## B19 WIr, -0.75% biaxial strain in the (001) plane
DFT (PBEsol) results
longest W–X distance (X = first-shell neighbor): 2.793 Å
lattice strain perpendicular to the (001) planes: 0.496 %